Computed values

r²SCAN+rVV10 gives AuSbPo (C2/c) a maximum ρλ over the transport axes of 775 ×10⁻¹⁶ Ω m².